DFT results

Task: estimate the HSE06 + spin-orbit coupling result for BeSnAsP in I2₁2₁2₁.
Answer: intrinsic conductivity per unit relaxation time (σ/τ) at T = 900 K 0.0017 ×10¹⁸ per Ω m s

Task: estimate the r²SCAN + spin-orbit coupling result for Sn₃S₄ in C2/m (remark: The undoped crystal's own electrons and holes change the coefficient by 10 μV/K or more up to 10¹⁸ per cm³ at 600 K and up to 10¹⁹ at 900 K, and the second set's often at heavier doping and lower temperature too. Those values, of which some even have their sign reversed, hang on the gap, and on giving electrons and holes the same relaxation time. r2SCAN usually makes a gap too narrow. HSE06 gives these bands a gap of 0.73 eV).
Answer: intrinsic electrical conductivity in the most conductive direction divided by the relaxation time at 300 K 0.00041 ×10¹⁸ per Ω m s, intrinsic electrical conductivity in the most conductive direction divided by the relaxation time at 600 K 0.095 ×10¹⁸ per Ω m s, intrinsic electrical conductivity in the most conductive direction divided by the relaxation time at 900 K 0.71 ×10¹⁸ per Ω m s, undoped electrical conductivity over relaxation time along the second principal axis at 300 K 0.00010 ×10¹⁸ per Ω m s, undoped electrical conductivity over relaxation time along the second principal axis at 600 K 0.030 ×10¹⁸ per Ω m s and undoped electrical conductivity over relaxation time along the second principal axis at 900 K 0.31 ×10¹⁸ per Ω m s

Task: estimate the r²SCAN + spin-orbit coupling result for Sc₃RhC₄ in C2/m (remark: The undoped crystal's own electrons and holes change the coefficient by 10 μV/K or more up to 10²¹ per cm³ at 300 K, up to 10²¹ at 600 K and up to 10²¹ at 900 K, and the second set's often at heavier doping and lower temperature too. Those values hang on the overlap, and on giving electrons and holes the same relaxation time. r2SCAN can close a real gap).
Answer: intrinsic conductivity per unit relaxation time (σ/τ) at T = 300 K 73 ×10¹⁸ per Ω m s, intrinsic conductivity per unit relaxation time (σ/τ) at T = 600 K 80 ×10¹⁸ per Ω m s and intrinsic conductivity per unit relaxation time (σ/τ) at T = 900 K 90 ×10¹⁸ per Ω m s

Task: estimate the r²SCAN + spin-orbit coupling result for InP5 in Pmc21 (remark: The undoped crystal's own electrons and holes change the coefficient by 10 μV/K or more up to 10¹⁸ per cm³ at 600 K and up to 10¹⁹ at 900 K, and the second set's often at heavier doping and lower temperature too. Those values hang on the gap, and on giving electrons and holes the same relaxation time. r2SCAN usually makes a gap too narrow. HSE06 gives these bands a gap of 0.90 eV).
Answer: intrinsic conductivity per unit relaxation time (σ/τ) at T = 300 K 9.5e-06 ×10¹⁸ per Ω m s, intrinsic conductivity per unit relaxation time (σ/τ) at T = 600 K 0.014 ×10¹⁸ per Ω m s and intrinsic conductivity per unit relaxation time (σ/τ) at T = 900 K 0.20 ×10¹⁸ per Ω m s

Task: estimate the r²SCAN + spin-orbit coupling result for Sr4N2S in Cmcm (remark: The undoped crystal's own electrons and holes change the coefficient by 10 μV/K or more up to 10¹⁹ per cm³ at 900 K, and the second set's often at heavier doping and lower temperature too. Those values, of which some even have their sign reversed, hang on the gap, and on giving electrons and holes the same relaxation time. r2SCAN usually makes a gap too narrow. HSE06 gives these bands a gap of 1.32 eV).
Answer: a-axis electrical conductivity per relaxation time σ/τ of the undoped material at 600 K 0.0013 ×10¹⁸ per Ω m s, a-axis electrical conductivity per relaxation time σ/τ of the undoped material at 900 K 0.040 ×10¹⁸ per Ω m s, σb/τ (undoped, 600 K) 0.0011 ×10¹⁸ per Ω m s, σb/τ (undoped, 900 K) 0.034 ×10¹⁸ per Ω m s, c-axis electrical conductivity per relaxation time σ/τ of the undoped material at 600 K 0.0011 ×10¹⁸ per Ω m s and c-axis electrical conductivity per relaxation time σ/τ of the undoped material at 900 K 0.037 ×10¹⁸ per Ω m s